DFT results

crystal, symmetry, functional, remark, result
langasite-type BNGS, -, r2SCANh, -, unit cell volume (23 atoms) 326.1 Å³; volume per atom 14.18 Å³
Cu2ZnGeS2Se2, Pmn21, WC, -, volume of the conventional unit cell 325.4 Å³; number of formula units Z 2; volume per atom 20.34 Å³
Mg2IrO4, C2221, r2SCAN, -, conventional cell volume 612.1 Å³; number of formula units Z 8; volume per atom 10.93 Å³
tetragonal BTaO4, I4_1/amd, PBEsol, -, unit cell volume (24 atoms) 212.2 Å³; volume per atom 8.843 Å³
rhombohedral tetraindium tritelluride, R-3m, PBE+D3(BJ), -, unit-cell volume (hexagonal axes) 628.8 Å³; number of formula units Z 3; volume per atom 29.94 Å³
CaAs2P, P-1, r2SCAN+rVV10, -, unit cell volume 176.2 Å³; number of atoms in the cell 8
monoclinic MoSi2O6, C2/m, r2SCAN+rVV10, -, conventional cell volume 440.6 Å³; number of atoms in the cell 36; volume per atom 12.24 Å³
monoclinic chromium(II) sulfide, -, "MACE-MPA-0 (a learned potential that was trained on PBE), at its own relaxed structure and not DFT's", in space group P6_3/mmc, unit cell volume 114.1 Å³; number of formula units Z 4
TiSnF8, Cmmm, LDA, -, unit cell volume 232.9 Å³; number of atoms in the cell 20; volume per atom 11.64 Å³
orthorhombic LuAu3, Pmmn, optPBE-vdW, -, volume of the unit cell (8 atoms) 158.2 Å³
hexagonal zinc nitride, P6_3/mmc, r2SCAN, -, cell volume V (Z = 2) 117.0 Å³; volume per atom 11.70 Å³
rhombohedral CdZnGe2O6, R3, MACE-MPA-0 (machine-learned potential), -, unit cell volume (hexagonal axes) 334.2 Å³; number of formula units Z 3
monoclinic HfNb2Sn, P2_1/m, PBEsol, -, cell volume 157.0 Å³; number of atoms in the cell 8
monoclinic Ag2SrI4, C2/m, LDA, -, volume of the unit cell 496.7 Å³; number of formula units Z 2
rhombohedral KNa2Au3Sb2, R-3m, revPBE0, -, volume of the unit cell (hexagonal axes) 668.8 Å³; number of formula units Z 3
tetragonal Ni4AuIn3, P4/mmm, r2SCAN, -, cell volume V (Z = 1) 117.6 Å³
LaPd2As2, I4/mmm, PET-OMAD-S (machine-learned potential), -, cell volume (10 atoms) 190.8 Å³
monoclinic AlInGa2P3As, Cm, GAM, -, volume of the conventional unit cell 366.3 Å³; number of formula units Z 2; volume per atom 22.89 Å³
cubic Yb2ScTaO6, Fm-3m, r2SCAN, -, unit-cell volume (Z = 4) 512.8 Å³
monoclinic Cs2TiF4Cl2, C2/m, PET-OMat-S (machine-learned potential), doubtful: it relaxed to a cell whose proportions differ from the given one's by over 8%, volume of the unit cell 545.3 Å³; number of atoms in the cell 18
SrAg2, Imma, r2SCAN+rVV10, -, unit cell volume (12 atoms) 299.3 Å³
antiperovskite Sc3AlC, -, r2SCAN, -, unit cell volume 91.50 Å³; number of formula units Z 1; volume per atom 18.30 Å³
hexagonal MgSn5, P-62m, PBEsol, -, unit cell volume 151.9 Å³; number of atoms in the cell 6
orthorhombic CsKNaLiTe2, Pmm2, WC, -, volume of the conventional unit cell 209.6 Å³; number of formula units Z 1